compound  space group  system  functional  remark  result
Sr₃Al₃Ge₂SbO₁₄  P321, no. 150  Va_Sb center, Δμ at the growth limit of lowest defect ΔHf  r²SCAN with HSE06 band edges  further charges may be stable  defect formation energy at the valence band maximum (q = +3) 4.64 eV; defect formation energy at the valence band maximum (q = +2) 4.86 eV; defect formation energy at the valence band maximum (q = +1) 6.08 eV; defect formation energy at the valence band maximum (q = 0) 7.70 eV; defect formation energy at the valence band maximum (q = -1) 9.60 eV; defect formation energy at the valence band maximum (q = -2) 12.45 eV
olivine-type Mg₂SiS₄  Pnma, no. 62  Li_Mg center, Wyckoff 4c, x = 0.23, y = 0.25, z = 0.49, in the chemical potential limit that most favors the defect  r²SCAN with HSE06 band edges  -  defect formation energy at the valence band maximum (q = +1) 0.69 eV; defect formation energy at the valence band maximum (q = 0) 1.09 eV; defect formation energy at the valence band maximum (q = -1) 1.78 eV